We ran r2SCAN on Ca2Au4Ga3Sn (space group P-4m2) and found that its hyperbolic bandwidth is 0.00 eV and its avg. Im ε_inter for λ from 800 to 2500 nm is 38.

We ran r2SCAN on Ni2B (space group C2/m) and found that its hyperbolic bandwidth is 0.00 eV and its avg. Im ε_inter for λ from 800 to 2500 nm is 35.

When SrGaSn2 (space group C2/c) is calculated with r2SCAN, the hyperbolic bandwidth is 0.00 eV and the avg. Im ε_inter for λ from 800 to 2500 nm is 34.

We ran r2SCAN on LaIr2Zn2 (space group P4/mmm) and found that its hyperbolic bandwidth is 0.00 eV and its avg. Im ε_inter for λ from 800 to 2500 nm is 32.